Calculated properties

- CaMn8O16 (Pc): r²SCAN+U m$_h$* along b 2.2 m_0
- Cd$_{0.8125}$Mg$_{0.1875}$S$_{0.8125}$Te$_{0.1875}$/In$_{0.5}$Ga$_{0.5}$As$_{0.625}$Sb$_{0.375}$, strained to InAs (110): HSE06 + SOC valence band step from the second layer to the first layer -1.271 eV, calculated band gap E$_g$ of the first layer 1.690 eV, calculated band gap E$_g$ of the second layer 0.213 eV
- LGS (La$_3$Ga$_5$SiO$_{14}$) (#143): DFT-r2SCAN (remark: signs depend on the cell's orientation) second-harmonic generation coefficient d11 -2.03 pm/V, second-harmonic generation coefficient d33 1.20 pm/V, second-harmonic generation coefficient d22 -0.57 pm/V, second-harmonic generation coefficient d31 -0.43 pm/V
- SrBa$_2$S$_3$ (#164): DSH calculated maximum bandgap in the neighbourhood of the Fermi energy 4.046 eV, calculated gap between the highest occupied and lowest unoccupied levels 4.046 eV
- Ti$_2$PS$_2$ (#166), Hf$_\text{Ti}$, 1 in 14: r²SCAN+D3(BJ) substitution energy E$_{sub}$ -0.49 eV
- Mo$_4$N$_3$ (#139), on the lattice of Ti4N3: PBEsol+DMFT maximum PM-phase persistent d-shell moment 0.200 Bohr magnetons, max. d-shell μ$_{inst}$ 1.726 Bohr magnetons, quasiparticle mass enhancement 1/Z 1.188
- IrMo$_3$Zr$_2$ (#166): DFT-r2SCAN (remark: without LO-TO splitting) highest phonon wavenumber at q = 0 (without LO–TO splitting) 297 cm^-1
- NaEuS$_2$O$_8$ (#11): DFT-HSE06 calculated direct gap E$_g$^dir 2.61 eV
- Zn$_6$Mg$_6$Ca (#191): DFT-r2SCAN first-neighbor distance r(Zn–Zn) 2.70 Å, shortest Mg–Zn bond length 2.78 Å, shortest Ca–Mg bond length 3.11 Å
- (1 1 0) BeH$_5$B surface (#82): DFT-r2SCAN surface energy γ 0.03 J m-2
- NiAgF$_6$ (#14): r²SCAN+U electron effective mass m* 6.80 m_0
- CoTa$_2$As (#38): DFT-r2SCAN magnetization M 0.00 μ_B/atom